LaYTi2O5S2 in I4mm by r2SCANh -> magnetic moment 0.00 μB/formula unit
Ga14GeN16Zn in Pmm2 by r2SCANh -> magnetic moment per formula unit 0.00 μB
Cu2FeGaS4 in C2 by HSE06 hybrid DFT (remark: other calculations of this phase find no net moment) -> total spin moment 5.00 μB per formula unit
Ni3Sb3Sr in Pm-3 by r2SCAN meta-GGA -> net moment per formula unit 0.00 μB
AlCdSSb in R3m by r2SCAN+rVV10 -> total magnetization 0.00 μB per formula unit
CoFeNi8 in P4/m by r2SCAN meta-GGA (remark: another spin order may be lower) -> total spin moment 10.50 μB per formula unit
CoNi6Pt in P4/mmm by r2SCAN+rVV10 (remark: another spin order may be lower) -> net magnetic moment 7.02 μB/formula unit
CoCu8NiPt4 in P2/m by r2SCAN meta-GGA (remark: another spin order may be lower) -> net magnetic moment 2.32 μB per formula unit